Calculated properties

InAl5P4Bi2 in P3m1, #156
functional: LDA
volume of the unit cell: 285.3 Å³
number of formula units Z: 1

Bi3Sr5H in I4/mcm, #140
functional: r²SCAN+rVV10
volume of the unit cell: 1212 Å³
number of atoms in the cell: 36

cryolite-type sodium hexafluorogallate
functional: r²SCAN
volume of the unit cell (Z = 2): 241.0 Å³
volume per atom: 12.05 Å³

PtPd5Fe6 in Immm, #71
functional: r²SCAN
volume of the unit cell: 329.5 Å³
number of formula units Z: 2

TaNb3N4 in C2/c
functional: r²SCAN
volume of the unit cell: 340.9 Å³
number of formula units Z: 4

HfTi2VSi4 in Pmmm
functional: PET-OMAD-S (machine-learned potential)
volume of the unit cell: 116.8 Å³
number of formula units Z: 1
volume per atom: 14.61 Å³

AgCu2K3C6 in C2/m, #12
functional: r²SCAN
volume of the unit cell (Z = 2): 547.7 Å³
volume per atom: 22.82 Å³

CrCoPt2 in I4/mmm
functional: optPBE-vdW
remark: not the ground state
volume of the unit cell (8 atoms): 110.5 Å³
volume per atom: 13.81 Å³